GeSi₂As₃ in Cmc2₁ | r²SCAN+rVV10 | electron mass in the lightest direction: 0.32 mₑ | electron mass in the heaviest direction: 0.34 mₑ | electrons' distance to the next band at their edge: 0.20 eV | electrons' least distance to the next band, among the states near their edge: 0.00 eV | distance from the electrons' edge to the other spin's: 0.00 eV | hole mass in the lightest direction: 0.12 mₑ